Calculated properties

At the DFT-r2SCAN level, monoclinic Sr2CaReO6 [P21/c] shows a ρ_calc of 6.00 g/cm3, a formation energy with respect to competing phases of -21 meV/atom, a crystal binding energy relative to isolated atoms of 5.78 eV per atom and a density of states at the Fermi energy of 0.12 per eV per atom. According to PBE+U, monoclinic CrPu2VO6 [P21/c] has a ρ_calc of 9.64 g/cm3 and a density of states at the Fermi energy of 1.05 per eV per atom. According to DFT-r2SCAN, Ba2MnO2(CO3) [Pmc21] has a ρ_calc of 5.26 g/cm3, a formation energy with respect to competing phases of 85 meV/atom and a crystal binding energy relative to isolated atoms of 5.62 eV per atom. According to DFT-PBE, SrTmCuTe3 [Cmcm] has a ρ_calc of 6.57 g/cm3 and a formation energy with respect to competing phases of -12 meV/atom. According to DFT-r2SCAN, monoclinic Li2YScO4 [P2/c] has a ρ_calc of 3.87 g/cm3, a formation energy with respect to competing phases of 33 meV/atom and a crystal binding energy relative to isolated atoms of 6.01 eV per atom. At the r2SCAN+rVV10 level, rhombohedral BaSeCl6 [R-3m] shows a ρ_calc of 3.40 g/cm3, a formation energy with respect to competing phases of 62 meV/atom and a crystal binding energy relative to isolated atoms of 2.98 eV per atom. According to DFT-r2SCAN, tetragonal LiMnO2 [I41/a] has a ρ_calc of 4.29 g/cm3 and a crystal binding energy relative to isolated atoms of 4.79 eV per atom. Measurements on LiMnO2 (orthorhombic, Pmmn) find a density of 4.2 g/cm³. At the DFT-r2SCAN level, tetragonal NaCuTe [P4/nmm] shows a ρ_calc of 5.26 g/cm3, a formation energy with respect to competing phases of 34 meV/atom and a crystal binding energy relative to isolated atoms of 3.00 eV per atom. According to DFT-r2SCAN, monoclinic BaAg2CuTe3 [Pm] has a ρ_calc of 6.80 g/cm3, a crystal binding energy relative to isolated atoms of 3.20 eV per atom and a density of states at the Fermi energy of 0.162 per eV per atom. At the r2SCAN+U level, orthorhombic SrLaCoO4 [Cmcm] shows a ρ_calc of 6.53 g/cm3. At the DFT-r2SCAN level, orthorhombic Cu2MnSiTe4 [Pmn21] shows a ρ_calc of 5.48 g/cm3, a formation energy with respect to competing phases of 17 meV/atom and a crystal binding energy relative to isolated atoms of 3.32 eV per atom. At the DFT-r2SCAN level, tetragonal NaGdO2 [I41/amd] shows a ρ_calc of 6.22 g/cm3, a formation energy with respect to competing phases of -117 meV/atom and a crystal binding energy relative to isolated atoms of 5.65 eV per atom. At the rev-vdW-DF2 level, tetragonal PdGeI4 [I4/mcm] shows a ρ_calc of 5.82 g/cm3 and a formation energy with respect to competing phases of 166 meV/atom. According to DFT-r2SCAN, tetragonal Ce3Ni2B2N3 [I4/mmm] has a ρ_calc of 7.71 g/cm3, a formation energy with respect to competing phases of -6 meV/atom, a crystal binding energy relative to isolated atoms of 6.03 eV per atom and a density of states at the Fermi energy of 0.61 per eV per atom. According to DFT-PBE, Ni2ZrSb [P63/mmc] has a ρ_calc of 8.49 g/cm3, a formation energy with respect to competing phases of -15 meV/atom, a crystal binding energy relative to isolated atoms of 5.16 eV per atom and a density of states at the Fermi energy of 0.77 per eV per atom. At the DFT-r2SCAN level, hexagonal K2AlNbO5 [P63/mmc] shows a ρ_calc of 3.56 g/cm3 and a crystal binding energy relative to isolated atoms of 5.66 eV per atom. At the r2SCAN+rVV10 level, trigonal FeHfCl6 [P-31c] shows a ρ_calc of 3.81 g/cm3, a formation energy with respect to competing phases of -16 meV/atom and a crystal binding energy relative to isolated atoms of 4.24 eV per atom. At the r2SCAN+rVV10 level, monoclinic SrCaAt4 [P2/m] shows a ρ_calc of 5.75 g/cm3 and a formation energy with respect to competing phases of 52 meV/atom. According to r2SCAN+rVV10, hexagonal K6CaTeSe3 [P63mc] has a ρ_calc of 2.67 g/cm3, a formation energy with respect to competing phases of 22 meV/atom and a crystal binding energy relative to isolated atoms of 3.11 eV per atom. According to DFT-r2SCAN, HfReB4 [Cmmm] has a ρ_calc of 11.76 g/cm3, a formation energy with respect to competing phases of 216 meV/atom, a crystal binding energy relative to isolated atoms of 6.99 eV per atom and a density of states at the Fermi energy of 0.22 per eV per atom. At the r2SCAN+rVV10 level, cubic CsAu [Fm-3m] shows a ρ_calc of 6.04 g/cm3, a formation energy with respect to competing phases of 106 meV/atom and a crystal binding energy relative to isolated atoms of 2.51 eV per atom. Measurements on CsAu (CsCl type, Pm-3m) find a density of 7.065 g/cm³. According to r2SCAN+rVV10, KEuSnF6 [P-6] has a ρ_calc of 5.54 g/cm3, a crystal binding energy relative to isolated atoms of 4.63 eV per atom and a density of states at the Fermi energy of 0.49 per eV per atom. According to r2SCAN+U, hexagonal Na2MnScO3F [P63mc] has a ρ_calc of 3.65 g/cm3 and a formation energy with respect to competing phases of 15 meV/atom. At the DFT-PBEsol level, Ti [Fm-3m] shows a ρ_calc of 4.792 g/cm3, an average nearest-neighbor distance ⟨dNN⟩ of 2.863 Å, a lattice constant a of 4.048 Å and a ⟨dNN⟩ (Ti site, 12-fold coordination) of 2.863 Å. Measurements on Ti (fcc, Fm-3m) find a = 4.02 Å (film, nanostructure, nanocrystalline, initial growth stage, ion-beam sputtered). Measurements on Ti (α, hexagonal, P63/mmc) find a density of 4.5 g/cm³. At the DFT-r2SCAN level, TmIr3B2 [P6/mmm] shows a ρ_calc of 16.10 g/cm3, a formation energy with respect to competing phases of 5 meV/atom and a density of states at the Fermi energy of 0.30 per eV per atom. According to r2SCAN+rVV10, NaB5C [Pnma] has a ρ_calc of 2.22 g/cm3, a formation energy with respect to competing phases of 37 meV/atom and a crystal binding energy relative to isolated atoms of 5.91 eV per atom. At the DFT-r2SCAN level, orthorhombic TbWC2 [Pnma] shows a ρ_calc of 11.62 g/cm3, a formation energy with respect to competing phases of 8 meV/atom and a density of states at the Fermi energy of 0.28 per eV per atom. At the DFT-r2SCAN level, CuFe2O4 [Cm] shows a ρ_calc of 5.43 g/cm3 and a crystal binding energy relative to isolated atoms of 4.88 eV per atom. In the lab, CuFe2O4 (phase not stated) shows a density of 5.42 g/cm³ (X-ray density). According to DFT-r2SCAN, monoclinic FeSbF8 [C2/m] has a ρ_calc of 4.06 g/cm3, a formation energy with respect to competing phases of 78 meV/atom and a crystal binding energy relative to isolated atoms of 3.83 eV per atom. According to DFT-r2SCAN, tetragonal Cu2PdWTe4 [P-42m] has a ρ_calc of 7.30 g/cm3, a formation energy with respect to competing phases of 8 meV/atom and a crystal binding energy relative to isolated atoms of 3.78 eV per atom. At the DFT-r2SCAN level, tetragonal LiMg2CuGe2 [P-4m2] shows a ρ_calc of 4.39 g/cm3, a crystal binding energy relative to isolated atoms of 3.01 eV per atom and a density of states at the Fermi energy of 0.268 per eV per atom. At the DFT-r2SCAN level, rhombohedral CePt5Pb [R-3] shows a ρ_calc of 16.48 g/cm3, a formation energy with respect to competing phases of 53 meV/atom, a crystal binding energy relative to isolated atoms of 5.69 eV per atom and a density of states at the Fermi energy of 0.81 per eV per atom.